Calculated properties

tetragonal SnNiZr$_{4}$ (space group #97)
functional: PBEsol+DMFT
electronic heat capacity coefficient γ: 21.594 mJ/(mol K²)

monoclinic Ga$_{3}$Nb$_{2}$Hf (space group #10)
functional: PBEsol+DMFT
electronic heat capacity coefficient γ: 6.120 mJ/(mol K²)